Computed values

crystal	symmetry	case	method	density of states within about 0.2 eV of the Fermi level [states/eV per atom]
Au₃SrBa	Amm2	at 6 GPa	DFT-PBEsol	0.452